Calculated properties

Ag2Cl (space group P-3m1) by DFT-LDA => unit-cell volume 52.44 Å³, number of atoms in the cell 3